DFT results

Formula; Symmetry; Method; Result
rhombohedral Li2O6PuTl; #146; r2SCAN meta-GGA; "occupation n_5f per Pu atom 4.7; occupied Pu 5f band centre relative to the VBM -1.70 eV; occupation n_2p per O atom 4.7; occupied O 2p band centre relative to the VBM -2.02 eV"
tetragonal As2CaIr2; #129; r2SCAN meta-GGA; "occupation n_5d per Ir atom 8.0; iridium 5d band centre (filled states only, Fermi level at zero) -3.37 eV; occupation n_4s per As atom 1.6; arsenic 4s band centre (filled states only, Fermi level at zero) -12.49 eV; occupation n_4p per As atom 3.7; arsenic 4p band centre (filled states only, Fermi level at zero) -5.00 eV"
Ni4Sb; Imma; r2SCAN meta-GGA; "occupation n_3d per Ni atom 8.9; nickel 3d band centre (filled states only, Fermi level at zero) -2.05 eV; occupation n_5s per Sb atom 1.6; antimony 5s band centre (filled states only, Fermi level at zero) -11.02 eV; occupation n_5p per Sb atom 3.6; antimony 5p band centre (filled states only, Fermi level at zero) -5.34 eV"
orthorhombic F6O4STe2; #19; r2SCAN meta-GGA; "occupation n_2p per O atom 4.9; occupied O 2p band centre relative to the VBM -2.84 eV; occupation n_2p per F atom 5.6; occupied F 2p band centre relative to the VBM -3.67 eV"
orthorhombic Au4Gd3Y; #25; r2SCAN meta-GGA; "occupation n_5d per Gd atom 2.2; gadolinium 5d band centre (filled states only, Fermi level at zero) -2.42 eV; occupation n_4f per Gd atom 7.1; gadolinium 4f band centre (filled states only, Fermi level at zero) -5.71 eV; occupation n_4d per Y atom 2.1; yttrium 4d band centre (filled states only, Fermi level at zero) -2.37 eV"
cubic CuNiPtZn; #216; r2SCAN meta-GGA; "occupation n_3d per Ni atom 9.0; nickel 3d band centre (filled states only, Fermi level at zero) -1.30 eV; occupation n_5d per Pt atom 9.3; platinum 5d band centre (filled states only, Fermi level at zero) -3.48 eV; occupation n_3d per Cu atom 9.8; copper 3d band centre (filled states only, Fermi level at zero) -2.61 eV"
La2Rh3PdGe4; P-4m2; r2SCAN meta-GGA; "occupation n_4d per Pd atom 9.2; palladium 4d band centre (filled states only, Fermi level at zero) -3.68 eV; occupation n_4s per Ge atom 1.4; germanium 4s band centre (filled states only, Fermi level at zero) -9.02 eV; occupation n_4p per Ge atom 2.7; germanium 4p band centre (filled states only, Fermi level at zero) -3.29 eV"
(H3O)2GeF6·2H2O; P21/c; r2SCAN+rVV10; "occupation n_4s per Ge atom 0.5; occupied Ge 4s band centre relative to the VBM -6.94 eV; occupation n_4p per Ge atom 0.7; occupied Ge 4p band centre relative to the VBM -4.04 eV; occupation n_2p per O atom 5.0; occupied O 2p band centre relative to the VBM -3.40 eV"